DFT results

r2SCAN meta-GGA predicts that ZrFe4B2 (zirconium iron boride) in No. 136 has an electrons per atom (filled shells, Zr 4d) of 3.1, a band centre from the Fermi level (filled shells, Zr 4d) of -2.71 eV, an electrons per atom (filled shells, Fe 3d) of 6.7, a band centre from the Fermi level (filled shells, Fe 3d) of -2.73 eV, an electrons per atom (filled shells, B 2p) of 2.8 and a band centre from the Fermi level (filled shells, B 2p) of -3.73 eV.